With MEAM (force field), we obtain for wurtzite aluminium nitride ((0001) in-plane biaxial strain of +1%, no out-of-plane cell relaxation) a strain energy per atom of 3.374 meV per atom and a mean in-plane stress σ_∥ (positive = tensile) of 5.035 GPa.

With HSE06, we obtain for ZnHf(BO3)2 [R-3] a calculated E_g^dir of 6.66 eV.

With PBEsol, we obtain for Ti3W3Al2 [R32] a length of lattice vector a of 7.086 Å, a lattice constant c of 8.537 Å, a D_calc of 10.05 g cm⁻³ and a mean nearest-neighbour distance of 2.553 Å.

With PBE, we obtain for ScAlAs2 [P-4m2] an E_f of -0.62 eV per atom.

Calculations on CsGeVO4 [P3m1] with r²SCAN+rVV10 yield a V/N of 19.9 Å^3/atom.

Calculations on LiPd7 [Fm-3m] with r2SCAN (remark: the magnetic order is undecided) yield a largest site-resolved magnetic moment of 0.25 μ_B, a net magnetization of 0.16 T, a spin polarization ratio at the Fermi energy (absolute value) of 22 % and an energy by which FM order is favored over the best competing order of 2 meV per magnetic atom.

With r²SCAN+rVV10, we obtain for Hf4CN2S2 [P-3m1] a lowest of the three principal plasma energies of 1.28 eV, a solar absorptivity of a planar surface of 45 %, a localized surface plasmon resonance quality factor −ε_1/ε_2 at 633 nm of 1.67, a reflectivity R(λ = 633 nm) of 47 %, a light transmittance τ_v of a layer of thickness 10 nm under daylight illumination of 69 % and an absolute reflectance anisotropy between polarizations at 633 nm of 65 points.

With HSE06, we obtain for Li2HfN2 [R-3m] a calculated band-gap energy of 2.34 eV.